Computed values

Fe<sub>2</sub>GaLa [P6<sub>3</sub>/mmc, No. 194] | PET-OMat-S (machine-learned potential) | formation energy -0.19 eV per atom
Rb5TaS4F2 [Amm2] | r²SCAN+rVV10 | formation energy -1.91 eV per atom
Ca<sub>4</sub>O<sub>9</sub>Ta<sub>2</sub> [P6<sub>3</sub>/m, No. 176] | MACE-MPA-0 (machine-learned potential) | formation energy -3.21 eV per atom
Sr2CaAu6 [P6/mmm] | r2SCAN | formation energy -0.76 eV per atom
Mg7TiH16 [Fm-3m] | r2SCAN | formation energy -0.22 eV per atom
C15 Cr<sub>2</sub>Zr | BLYP | formation energy -0.04 eV per atom
CrO<sub>5</sub>Ti<sub>2</sub> [P-1, No. 2] | r²SCAN+U | formation energy -2.97 eV per atom
ZnHOF [Pmn21] | LDA (remark: doubtful: it includes the strain energy of another functional's geometry) | formation energy -1.89 eV per atom
Ag<sub>2</sub>Ba<sub>4</sub>Ga [R-3m, No. 166] | r2SCAN | formation energy -0.26 eV per atom
Pd<sub>6</sub>ZnZr [P4/mmm, No. 123] | r2SCAN | formation energy -0.62 eV per atom
CdCsTe<sub>3</sub>Tm [Cmcm, No. 63] | AM05 | formation energy -1.04 eV per atom
Fr<sub>2</sub>O<sub>3</sub>Po [P-3, No. 147] | r²SCAN+rVV10 | formation energy -1.41 eV per atom
HfPt<sub>3</sub>Sn<sub>3</sub>Zr<sub>2</sub> [Amm2, No. 38] | PBEsol | formation energy -0.83 eV per atom
BaSe<sub>4</sub>SnSr [Ama2, No. 40] | r²SCAN+rVV10 | formation energy -1.57 eV per atom
AlCo<sub>3</sub>Y<sub>2</sub> [R-3m, No. 166] | MS-B86bl | formation energy -0.22 eV per atom
PmSn<sub>3</sub>U [Pmma, No. 51] | r2SCAN | formation energy -0.55 eV per atom